Calculated properties

When MgSn2Br6 (P-31m) is calculated with LDA, the unit cell volume (9 atoms) is 264.9 Å³.
When B3 titanium(IV) carbide is calculated with RPBE, the unit cell volume (8 atoms) is 107.8 Å³ and the volume per atom is 13.48 Å³.
When Na2LaYTe4 (P2/m) is calculated with SevenNet-0 (machine-learned potential), the unit cell volume (Z = 1) is 265.9 Å³.
We ran LDA on ScSbSe3 (R3m) and found that its unit cell volume (hexagonal axes, Z = 3) is 360.6 Å³ and its volume per atom is 24.04 Å³.
We ran rev-vdW-DF2 on NiAl2 (P-3m1) and found that its unit cell volume (Z = 1) is 41.35 Å³.
When C3H8ClNO2 (P21/c) is calculated with r²SCAN+rVV10, the unit cell volume is 550.8 Å³ and the number of formula units Z is 4.
We ran r2SCAN on ZnCd3As4O14 (P1) and found that its unit cell volume is 292.5 Å³ and its number of formula units Z is 1.
We ran r2SCAN on Mg2Cd2Zn2Se3S3 (P1) and found that its unit cell volume (Z = 1) is 289.2 Å³.
We ran PBE on Na2TlBi (Fm-3m) and found that its unit cell volume (Z = 4) is 462.7 Å³.
When Sr5Ta4O15 (P-3m1) is calculated with SevenNet-l3i5 (machine-learned potential), the unit cell volume (24 atoms) is 330.6 Å³ and the volume per atom is 13.77 Å³.
We ran PBEsol on ZrTiVN3 (P3m1) and found that its unit cell volume (Z = 1) is 59.10 Å³.
When MnRhTe (F-43m) is calculated with MACE-MPA-0 (machine-learned potential), the unit cell volume (12 atoms) is 233.2 Å³.